compound; symmetry; method; remark; result
trigonal NiPtSe₂Br₂; P3̄m1, No. 164; r²SCAN+rVV10; -; "unit cell volume (Z = 1) 137.9 Å³; volume per atom 22.99 Å³"
rhombohedral La₄Cd₃In; R3̄m, No. 166; r2SCAN; -; "unit cell volume (hexagonal axes) 735.1 Å³; number of atoms in the cell 24"
tetragonal Y₂O₂ClBr; P4mm, No. 99; HSE06; doubtful: it relaxed to a cell whose proportions differ from the given one's by over 8%; "unit cell volume 123.2 Å³; number of formula units Z 1"
monoclinic HfNb₅C₃N₃; Cm, No. 8; WC; -; unit cell volume (24 atoms) 266.3 Å³
orthorhombic ZrPtSi; Pnma, No. 62; r2SCAN; -; "unit cell volume 196.3 Å³; number of formula units Z 4"
hexagonal Ti₃Ni₂Au₃; P6̄2m, No. 189; r2SCAN; -; "unit cell volume 121.6 Å³; number of formula units Z 1; volume per atom 15.20 Å³"
monoclinic ZrTi₃O₈; Cm, No. 8; rigid-ion Morse (force field); -; "unit cell volume 292.8 Å³; number of formula units Z 2; volume per atom 12.20 Å³"
tetragonal GaMo₂O₆; P4₂/mnm, No. 136; r2SCAN; -; "unit cell volume 190.4 Å³; number of formula units Z 2"
FeSb2Se4; C2/m; r²SCAN+rVV10; -; unit cell volume (28 atoms) 709.5 Å³
rhombohedral LuH₂Cl; R3̄m, No. 166; r²SCAN+D3(BJ); -; unit cell volume (hexagonal axes, 24 atoms) 318.8 Å³
monoclinic Mg₃MoN₄; C2/m, No. 12; r2SCAN; -; "unit cell volume (Z = 4) 389.6 Å³; volume per atom 12.18 Å³"
hexagonal Ti₄GaC₂S; P6̄m2, No. 187; r2SCAN; -; "unit cell volume 104.5 Å³; number of atoms in the cell 8"